DFT (PBEsol) predicts that tetragonal PdVTi2 (P42/mmc) has a unit cell volume of 118.2 Å³ and a number of formula units Z of 2.